Computed values

A neutral V_{Co} center (next to 8 Co and 4 Ir) in TaIrCo6 [No. 123] (32 atoms per supercell, pure elements as reference) was studied in PBEsol, where its defect formation energy equals 2.15 eV.

A neutral Ge interstitial in CaPdRuGe2 [I-4m2] (25-atom cell, from the pure elements) was studied in PBEsol, where its defect formation energy equals 3.28 eV.

Within SevenNet-l3i5 (machine-learned potential), a neutral V_{W} center (next to 2 Mo and 6 W) in ordered W0.875Mo0.125 [No. 229] (32-atom host supercell, Mo-rich regime) is found to have a defect formation energy of 3.63 eV.

Within r2SCAN+D3(BJ)-ATM, a neutral Al_{S} center (2-fold site) in aluminium sulphide [No. 109] (40-atom host supercell, S-rich regime) is found to have a defect formation energy of 7.90 eV.

Within HSE06, a neutral V_{Ti} center (site 2 of 2) in Ti3ZnO [No. 63] (30 atoms per supercell, pure elements as reference) (remark: doubtful: it includes the strain energy of another functional's geometry) is found to have a defect formation energy of 2.26 eV.

Within PBEsol, a neutral Al_{i} center in SrPtCuAl5 [No. 44] (32 atoms per supercell, pure elements as reference) is found to have a defect formation energy of 2.02 eV.

Within r2SCAN, a neutral V_{Ti} center in Heusler Ni2TiGa [No. 225] (Ti-rich limit) is found to have a defect formation energy of 1.93 eV.

Within r2SCAN, a neutral N vacancy in K2W7N12 [P-31m] (N-rich) is found to have a defect formation energy of 0.92 eV.

Within r2SCAN+rVV10, a neutral V_{I} center in KBa2BiI2 [No. 164] (I-rich limit) is found to have a defect formation energy of 3.83 eV.

Within r2SCAN, a neutral V_{N} center in Ca3GeN3 [No. 148] (N-rich limit) is found to have a defect formation energy of 2.20 eV.

A neutral V_{Ag} center in AgAuAl2O4 [No. 187] (32 atoms per supercell, pure elements as reference) was studied in r2SCAN, where its defect formation energy equals 0.58 eV.

Within r2SCAN, a neutral V_{Ni} center in NiZnSn [No. 216] (Ni-rich limit) is found to have a defect formation energy of 0.72 eV.

A neutral V_{Rb} center (next to 4 Cu, 4 S and 1 Te) in ordered RbCuS0.5Te0.5 [No. 38] (36 atoms per supercell, pure elements as reference) was studied in r2SCAN+D4 (remark: doubtful: it includes the strain energy of another functional's geometry), where its defect formation energy equals 2.75 eV.

Within PET-OMat-S+D3(BJ) (machine-learned potential), a neutral Hg_{Cu} center in AgCuHgSnTe4 [No. 82] (32 atoms per supercell, pure elements as reference) is found to have a defect formation energy of 0.23 eV.

A neutral Bi-on-Cu antisite in Pd9Cu2Bi [P4/mmm] (24-atom cell, from the pure elements) was studied in rev-vdW-DF2 (remark: doubtful: it includes the strain energy of another functional's geometry), where its defect formation energy equals -0.40 eV.

Within r2SCAN, a neutral S vacancy in 6H-ZnS [P63mc] (site 2a at 0 0 0.13, S-rich) is found to have a defect formation energy of 4.03 eV.

A neutral V_{Se} center in wurtzite zinc(II) selenide (Se-rich limit) was studied in r2SCAN, where its defect formation energy equals 3.96 eV.

A neutral In vacancy in TiPt6In [P4/mmm] (32-atom cell, from the pure elements) was studied in r2SCAN, where its defect formation energy equals 2.62 eV.

Within r2SCAN, a neutral Te vacancy in Pd5Te [C2/m] (Te-rich) (remark: ends as Pd on Te's site beside a vacancy of Pd) is found to have a defect formation energy of 2.47 eV.

A neutral Na-on-Hf antisite (site 2 of 2) in NaBiHf2O6 [R3] (40-atom cell, from the pure elements) was studied in r2SCAN+rVV10, where its defect formation energy equals 10.68 eV.

Within r2SCAN+SOC, a neutral Ta-on-Hf antisite in Hf2Ta3NbC6 [P-1] (24-atom cell, from the pure elements) is found to have a defect formation energy of 0.99 eV.

Within HSE06, a neutral V_{N} center (site 2 of 4) in Ga2Al3N4P [No. 160] (30 atoms per supercell, pure elements as reference) (remark: doubtful: it includes the strain energy of another functional's geometry) is found to have a defect formation energy of 3.41 eV.

A neutral V_{Sb} center in CsSbSe2 [No. 14] (Sb-rich limit) was studied in r2SCAN+rVV10, where its defect formation energy equals 2.02 eV.

Within HSE06, a neutral V_{Zn} center (site 6 of 6) in Zn6S3SeTe2 [No. 8] (24 atoms per supercell, pure elements as reference) (remark: doubtful: it includes the strain energy of another functional's geometry) is found to have a defect formation energy of 3.42 eV.

A neutral K-on-Rb antisite in Rb2KPdF6 [I4/m] (30-atom cell, from the pure elements) was studied in SevenNet-l3i5 (machine-learned potential), where its defect formation energy equals 0.02 eV.

A neutral V_{Ni} center in CoNiCu2 [No. 160] (36 atoms per supercell, pure elements as reference) was studied in r2SCAN (remark: doubtful: it includes the strain energy of another functional's geometry), where its defect formation energy equals 1.48 eV.

A neutral V_{Fe} center in RuFeTe4 [No. 10] (24 atoms per supercell, pure elements as reference) was studied in SevenNet-0 (machine-learned potential), where its defect formation energy equals 0.34 eV.

Within r2SCAN, a neutral V_{Sc} center (site 7 of 7) in ordered Sc7Hf0.5Ti0.5 [No. 38] (32 atoms per supercell, pure elements as reference) is found to have a defect formation energy of 2.34 eV.

A neutral Nb_{As} center in Nb5SiAs2 [No. 15] (32 atoms per supercell, pure elements as reference) was studied in r2SCAN, where its defect formation energy equals 2.62 eV.

Within r2SCAN, a neutral V_{Al} center in γ-titanium monoaluminide [No. 123] (Al-rich limit) is found to have a defect formation energy of 2.89 eV.

Within r2SCAN, a neutral V_{P} center in Zr4NiP [No. 124] (P-rich limit) is found to have a defect formation energy of 3.39 eV.

Within r2SCAN, a neutral Sn interstitial in SnGe [P3m1] (36-atom cell, Ge-rich) (remark: doubtful: it includes the strain energy of another functional's geometry) is found to have a defect formation energy of 2.71 eV.